First-principles data

zinc blende ZnTe, Ge-on-Te substitution (GeTe), 1 of 16 replaced | DFT-r2SCAN (remark: doubtful) | total magnetic moment per cell 0.249 μ_B | maximum local spin moment 0.042 μ_B
Co2TiO4 (Imma), Zr substituting for Ti, 1 in 4 | DFT-r2SCAN (remark: not the ground state) | total magnetic moment per cell 24 μ_B | maximum local spin moment 2.629 μ_B
RbAuC2 (P4/mmm, tetragonal), neutral Cu interstitial (Cu_i), 32-atom supercell | DD-RSH-CAM (remark: doubtful) | total magnetic moment per cell 0.000 μ_B | maximum local spin moment 0.000 μ_B
Ti2AgAl3 (R-3m, rhombohedral), neutral He interstitial (He_i), 24-atom supercell | MS-PBEl (remark: doubtful) | total magnetic moment per cell 4.164 μ_B | maximum local spin moment 0.541 μ_B
Ag3CuCo2Sn2 (R-3m), neutral Sn vacancy, 32-atom cell | vdW-DF-C09 (remark: doubtful) | total magnetic moment per cell 5.164 μ_B
In3GaAl2P6 (Pm, monoclinic), neutral P vacancy defect (VP) (site 6 of 6), 24-atom supercell | DFT-HSE06 (remark: doubtful) | total magnetic moment per cell 0.500 μ_B | maximum local spin moment 0.048 μ_B
BaMg2S3 (Immm, orthorhombic), neutral Ba vacancy defect (VBa), 30-atom supercell | vdW-DF2 (remark: doubtful: the moment doesn't fit the electron count, so bands are partly filled on this k-mesh) | total magnetic moment per cell 1.179 μ_B | maximum local spin moment 0.102 μ_B
CdI2-type silicon(IV) sulfide, Nb-on-Si substitution (NbSi), doped with 6.25% niobium | MS1 | total magnetic moment per cell 0.995 μ_B | maximum local spin moment 0.635 μ_B
Ba2ZnO3 (C2/c, monoclinic), P-on-O substitution (PO) (site 3 of 4), 1 of 12 replaced | DFT-r2SCAN | total magnetic moment per cell 1.001 μ_B | maximum local spin moment 0.343 μ_B
K3ScCl6 (R-3, rhombohedral), neutral Sc-on-K antisite (ScK) (site 1 of 2), 30-atom supercell | DFT-PBEsol | total magnetic moment per cell 2 μ_B | maximum local spin moment 0.634 μ_B
K2Li2SSe (P4mm, tetragonal), neutral Li vacancy defect (VLi), 24-atom supercell | DFT-PBEsol | total magnetic moment per cell 0.995 μ_B | maximum local spin moment 0.174 μ_B
Ba2MgSeO6 (Fm-3m), neutral H interstitial, 40-atom cell | BLYP | total magnetic moment per cell 0.922 μ_B | maximum local spin moment 0.162 μ_B
Pt6CuSb (P4/mmm, tetragonal), Co-on-Pt substitution (CoPt) (next to 4 Cu and 8 Pt), 1 of 24 replaced | HISS (remark: doubtful) | total magnetic moment per cell 4.204 μ_B
disodium calcium diphosphate (Na2CaP2O7) (P-1, triclinic), Si-on-P substitution (SiP) (site 2 of 2), 1 of 8 replaced | DFT-r2SCAN | total magnetic moment per cell 1 μ_B | maximum local spin moment 0.347 μ_B
chalcopyrite CuBSe2, Pd-on-Cu substitution (PdCu), doped with 25% palladium | AM05 (remark: doubtful) | total magnetic moment per cell 0.001 μ_B | maximum local spin moment 0.000 μ_B
La2CN3Cl (Cmmm), Te substituting for Cl, 1 in 4 | r²SCAN+rVV10 (remark: doubtful) | total magnetic moment per cell 0.357 μ_B | maximum local spin moment 0.138 μ_B
Hf3RhCo2 (P4/mmm, tetragonal), Fe-on-Co substitution (FeCo), 1 of 8 replaced | DFT-PBEsol (remark: doubtful) | total magnetic moment per cell 4.245 μ_B | maximum local spin moment 0.882 μ_B
In2Ga4PSb5 (P3m1), neutral Sb vacancy (site 5 of 5), 48-atom cell | DFT-PBEsol (remark: doubtful) | total magnetic moment per cell 0.312 μ_B | maximum local spin moment 0.019 μ_B
MnC6N6H8O2 (C2/m, monoclinic), neutral H vacancy defect (VH) (site 2 of 3), 46-atom supercell | LDA+U | total magnetic moment per cell 9 μ_B | maximum local spin moment 4.577 μ_B
caesium hexafluorotitanate (Cs2TiF6) (Fm-3m, cubic), Sb-on-Ti substitution (SbTi), 1 of 4 replaced | DFT-PBEsol | total magnetic moment per cell 1 μ_B | maximum local spin moment 0.209 μ_B
chalcopyrite zinc tin antimonide, Mn-on-Sn substitution (MnSn), doped with 10% manganese | DFT-r2SCAN (remark: doubtful: the moment doesn't fit the electron count, so bands are partly filled on this k-mesh) | total magnetic moment per cell 3.778 μ_B | maximum local spin moment 4.260 μ_B
InAlSe3, As substituting for Se (next to 3 Al) in a sheet, 8.33% As | DFT (LDA) (remark: doubtful: the moment doesn't fit the electron count, so bands are partly filled on this k-mesh) | total magnetic moment per cell 0.778 μ_B | maximum local spin moment 0.062 μ_B
BaLaCuS2Se (Cmcm, orthorhombic), P-on-Se substitution (PSe), 1 of 6 replaced | r²SCAN+D3(BJ)-ATM | total magnetic moment per cell 1 μ_B | maximum local spin moment 0.220 μ_B
K2LiSb (Cmcm, orthorhombic), Co-on-Li substitution (CoLi), 1 of 8 replaced | DFT (LDA) | total magnetic moment per cell 2 μ_B | maximum local spin moment 1.739 μ_B